Simulation summary

At the r²SCAN level, LiTiPb2O6 [I4/m] shows a conventional cell volume (Z = 2) of 236.8 Å³. According to r²SCAN, Mg3TiPd4SbTe3 [P-43m] has a volume of the conventional unit cell (12 atoms) of 253.7 Å³. At the GGA-PBE level, yttrium orthoscandate (YScO3) [R-3c] shows a cell volume (hexagonal axes) of 382.6 Å³, a number of atoms in the cell of 30 and a volume per atom of 12.75 Å³. According to r2SCAN+rVV10, Ir3SbS4 [C2] has a conventional cell volume of 540.2 Å³, a number of atoms in the cell of 32 and a volume per atom of 16.88 Å³.